{"compound": "Mg6Ag2Ga", "space_group": "Immm", "method": "r2SCAN", "absorption cross section per particle volume (C_abs/V) for a small sphere immersed in water, 400 to 700 nm [μm²/μm³]": 8.4, "absorption cross section per particle volume (C_abs/V) for a small sphere immersed in water, 700 to 1350 nm [μm²/μm³]": 1.9}
{"compound": "erbium ruthenium silicide ErRu2Si2", "space_group": "#139", "method": "r2SCAN", "absorption cross section per particle volume (C_abs/V) for a small sphere immersed in water, 400 to 700 nm [μm²/μm³]": 18, "absorption cross section per particle volume (C_abs/V) for a small sphere immersed in water, 700 to 1350 nm [μm²/μm³]": 8.3}
{"compound": "intermetallic La2Pd4AgSn3", "space_group": "#115", "method": "r2SCAN", "absorption cross section per particle volume (C_abs/V) for a small sphere immersed in water, 400 to 700 nm [μm²/μm³]": 24, "absorption cross section per particle volume (C_abs/V) for a small sphere immersed in water, 700 to 1350 nm [μm²/μm³]": 7.8}
{"compound": "Pd5PtIn6", "space_group": "Cmmm", "method": "r2SCAN", "absorption cross section per particle volume (C_abs/V) for a small sphere immersed in water, 400 to 700 nm [μm²/μm³]": 28, "absorption cross section per particle volume (C_abs/V) for a small sphere immersed in water, 700 to 1350 nm [μm²/μm³]": 4.0}